| Crystal | Space group | Theory | Remark | Magnetic moment per formula unit [μB] |
|---|---|---|---|---|
| rhombohedral K₄NaBi₂ | R-3m, #166 | r2SCAN+rVV10 | - | 0.00 |
| hexagonal Mo₂Te₃Se | P-6m2, #187 | r2SCAN+rVV10 | - | 0.00 |
| orthorhombic AgRuO(PO₄) | P2₁2₁2₁, #19 | r2SCAN+rVV10 | - | 0.00 |
| Sr2AgHg | Amm2 | r2SCAN+rVV10 | - | 0.00 |
| ErAgTe2 | P-421m | HSE06+D3 | 4f moments left out | 0.00 |
| CuCo2Ni | I-4m2 | HSE12 | another spin order may be lower | 4.82 |
| tetragonal CsMgBi | P4/nmm, #129 | r2SCAN+rVV10 | - | 0.00 |
| Mg2NbO2F3 | Pmn21 | r2SCAN0 | - | 0.00 |
| orthorhombic NaPbBrF₂ | Cmcm, #63 | r2SCAN+rVV10 | - | 0.00 |
| orthorhombic MnFe₃Co₂Pt₄ | Pmm2, #25 | HSE03 | another spin order may be lower | 19.82 |
| trigonal MgZnScAlS₅ | P3m1, #156 | DFT-r2SCAN | - | 0.00 |
| monoclinic Ba₈PtGa₂ | C2/m, #12 | r2SCAN+rVV10 | - | 0.51 |
| cubic MgCd₂Nd | Fm-3m, #225 | HSE12 | doubtful: the run may have ended in a false, metastable or unconverged electronic or spin state; another spin order may be lower | 3.98 |
| cubic KPd₃Si | Pm-3m, #221 | DFT-PBE | - | 0.00 |
| triclinic Sr₆Sb₂O₁₁ | P1, #1 | DFT-r2SCAN | - | 0.00 |
| monoclinic CsHf₂S₄ | P2₁/m, #11 | DFT-r2SCAN | - | 0.00 |
| FeCoSn2 | P6/mmm | DFT-PBEsol | another spin order may be lower | 1.65 |
| tetragonal BaYFeNiO₅ | P4mm, #99 | PBEsol+SOC | doubtful; another spin order may be lower | 3.07 |
| monoclinic La₂Fe₃Sn₅ | C2/m, #12 | DFT-r2SCAN | - | 0.00 |
| tetragonal Cu₂MgSiTe₄ | I-42m, #121 | r2SCAN+rVV10 | - | 0.00 |
| monoclinic Mg₃Pd₇As₄ | C2/m, #12 | DFT-r2SCAN | - | 0.00 |
| rhombohedral In₂Ta₂NbSe₆ | R32, #155 | r2SCAN+rVV10 | - | 0.00 |
| tetragonal Pt₂NiGa | I4/mmm, #139 | DFT-r2SCAN | - | 0.00 |
| orthorhombic cobalt monophosphide | - | DFT-HSE06 | - | 0.3 |
| Th2Re2O11 | I4/mmm | DFT-r2SCAN | - | 0.00 |
| monoclinic MnNi₄H₃ | Cm, #8 | DFT-r2SCAN | - | 0.00 |
| orthorhombic La₂NiP | Cmcm, #63 | DFT-r2SCAN | - | 0.00 |
| tetragonal NiMn | P4/mmm, #123 | DFT-r2SCAN | - | 0.00 |
| trigonal GaTiF₇ | P3₁21, #152 | DFT-r2SCAN | - | 0.00 |
| trigonal PaPtP | P3m1, #156 | DFT-r2SCAN | - | 0.00 |
| orthorhombic Rb₂CuBrCl₂I | Amm2, #38 | DFT-PBEsol | not the ground state; doubtful: two programs disagree under PBEsol | 0.96 |
| tetragonal lanthanum phosphate | I4₁/a, #88 | DFT-r2SCAN | - | 0.00 |